r2SCAN + spin-orbit coupling predicts that MnP-type CoAs has a magnetic anisotropy ΔE of 0.0042 meV per magnetic atom and a spin magnetization μ₀M of 0.15 T.
r2SCAN + spin-orbit coupling predicts that Fe$_{2}$CoGaN (P4/mmm, #123) has a magnetic anisotropy ΔE of -0.067 meV per magnetic atom and a spin magnetization μ₀M of 1.17 T.